CoNiZnGe (space group I-4m2)
functional: DFT (PBEsol)
formation energy: -0.22 eV/atom

Fe2NiRh (space group Cmmm)
functional: r2SCAN meta-GGA
absorption of a small sphere in water (400 to 700 nm): 11 μm²/μm³
absorption of a small sphere in water (700 to 1350 nm): 4.8 μm²/μm³

LiNbO3-type ZnTiO3 (space group R3c)
functional: r²SCANh
electronic permittivity: 5.12
lowest optical vibration at Γ: 130 cm⁻¹
highest vibration at Γ, with the longitudinal shift: 811 cm⁻¹

TiAu2Zn2 (space group Cmcm)
functional: r2SCAN meta-GGA
mean interband ε2 from 800 to 2500 nm: 39